Simulation summary

HSE06+D3 run on Th₂SiTe₂ in R-3m finished: formation enthalpy = -1.01 eV/atom
HSE06 hybrid DFT run on strontium copper tellurate in I4/mmm finished: formation enthalpy = -1.85 eV/atom
r2SCAN meta-GGA run on rubidium lanthanum tungstate in C2/m finished: formation enthalpy = -2.77 eV/atom
r2SCAN meta-GGA run on Rh₄MgGe₆ in I-42m finished: formation enthalpy = -0.46 eV/atom
HSE06 hybrid DFT run on MoVHf₈ in P2₁/m, m/n superlattice, m = 2, n = 2 (remark: doubtful: it includes the strain energy of another functional's geometry) finished: formation enthalpy = 0.04 eV/atom
DFT-LDA run on ZrNiSi in I4/mmm (remark: doubtful: it includes the strain energy of another functional's geometry) finished: formation enthalpy = -0.90 eV/atom
RPA@r2SCAN run on BiAgSr₂ in P4/mmm, P4/mmm configuration 2 prior to optimization finished: formation enthalpy = -0.64 eV/atom
r2SCAN+rVV10 run on dimorphite (tetraarsenic trisulfide) finished: formation enthalpy = -0.12 eV/atom
r2SCAN meta-GGA run on Ga₃Ti₂Zr₃ in P6₃/mcm finished: formation enthalpy = -0.59 eV/atom
r2SCAN meta-GGA run on Zn₉AgMn₂ in P4/mmm finished: formation enthalpy = -0.07 eV/atom
r2SCAN meta-GGA run on indium gallium zinc oxide in Imma finished: formation enthalpy = -1.85 eV/atom
r2SCAN+rVV10 run on Ga5BiP4 in P3m1 finished: formation enthalpy = -0.37 eV/atom